Si: the Si(001) surface with 1 B and 1 C added, structure 87561a
functional: PBEsol
total energy change from the initial state: -1.61 eV